Hg₄Se₃S (Amm2, #38) by Stillinger-Weber (force field) -> unit cell volume 470.4 Å³, number of formula units Z 2
AlSBr (Pmn2₁, #31) by HSE06+D3 -> unit cell volume (Z = 2) 160.7 Å³, volume per atom 26.78 Å³
Mn3Ge (Pm-3m) by GGA-PBEsol -> unit cell volume 46.70 Å³, number of atoms in the cell 4, volume per atom 11.68 Å³
HgZnSSe (P3m1) by Stillinger-Weber (force field) -> unit-cell volume 96.04 Å³, number of formula units Z 1
B₇N₃Sb₂As₂ (P1, #1) by r²SCAN -> volume of the unit cell 155.4 Å³, number of formula units Z 1
ZnCoGeS₄ (I4̄2m, #121) by r²SCAN -> unit cell volume 574.0 Å³, number of formula units Z 4
Be₄OF₆ (P6mm, #183) by r²SCAN+rVV10 -> conventional cell volume 231.7 Å³, number of atoms in the cell 22
Cd(NH3)2F2 (C2/m) by r²SCAN+D4 -> unit cell volume (Z = 2) 190.5 Å³
Zr₂Ge (I4/mcm, #140) by r²SCAN -> conventional cell volume 240.4 Å³, number of atoms in the cell 12
Al₄P₃N (P4̄3m, #215) by SevenNet-l3i5 (machine-learned potential) -> conventional cell volume (Z = 1) 141.7 Å³, volume per atom 17.71 Å³
YNiZn₄ (P6̄m2, #187) by r²SCAN -> unit cell volume (Z = 1) 94.50 Å³
In2AlBP4 (Amm2) by r²SCAN -> cell volume 328.0 Å³, number of formula units Z 2, volume per atom 20.50 Å³
Zr₂Ir₆B (Fm3̄m, #225) by MACE-MPA-0 (machine-learned potential) -> cell volume V (36 atoms) 535.3 Å³
SrCaAuAl (Amm2, #38) by GGA-PBEsol -> cell volume V 225.6 Å³, number of formula units Z 2
MgZr₃Rh₄ (R3̄m, #166) by r²SCAN -> conventional cell volume (hexagonal axes, Z = 3) 410.9 Å³
HfMo₃Ti₂N₆ (P3m1, #156) by MACE-MPA-0 (machine-learned potential) -> unit-cell volume 123.8 Å³, number of formula units Z 1
L1₂-ordered AgPd₃ by GGA-PBEsol -> unit cell volume (Z = 1) 59.97 Å³, volume per atom 14.99 Å³
Sc6TeSe (Amm2) by GGA-PBEsol -> cell volume 346.4 Å³, number of formula units Z 2, volume per atom 21.65 Å³
Ta₂Mn₇FeCd₂ (Pm, #6) by MACE-MPA-0 (machine-learned potential) -> conventional cell volume (12 atoms) 161.6 Å³
CaIrAu (Imma) by HSE -> unit cell volume (Z = 4) 232.4 Å³
BeZn₄S₄Te (R3m, #160) by HSE -> unit-cell volume (hexagonal axes) 614.6 Å³, number of formula units Z 3
Zn3CdHg4Te8 (Cm) by GGA-PBEsol -> cell volume 1027 Å³, number of formula units Z 2
In3P2Sb (P3m1) by GGA-PBE -> unit cell volume 179.6 Å³, number of formula units Z 1
NbCo4Pt (F-43m) by LDA -> unit cell volume 279.6 Å³, number of atoms in the cell 24